{"formula": "Fe3RuAl4", "sg": "P4/mmm", "xc": "r2SCAN", "relative change in magnetic moment per unit volumetric strain, (dM/M)/(dV/V)": 1.49, "bulk modulus [GPa]": 147}
{"formula": "CrMnSi2", "sg": "P21", "xc": "r2SCAN", "relative change in magnetic moment per unit volumetric strain, (dM/M)/(dV/V)": 0.84, "bulk modulus [GPa]": 197}
{"formula": "ThCo2Ge2", "sg": "I4/mmm", "xc": "r2SCAN", "relative change in magnetic moment per unit volumetric strain, (dM/M)/(dV/V)": 1.46, "bulk modulus [GPa]": 143}
{"formula": "MnMo6Te6", "sg": "C2/m", "xc": "r2SCAN+rVV10", "relative change in magnetic moment per unit volumetric strain, (dM/M)/(dV/V)": 0.05, "bulk modulus [GPa]": 28.9}